Simulation summary

When tetragonal Ba3Tl2O5Se (P4/mmm) is calculated with hybrid DFT (HSE06), the calculated energy gap is 0.00 eV. When Cd2Mg3S3Se2 (Imm2) is calculated with hybrid DFT (HSE06), the calculated energy gap is 2.83 eV.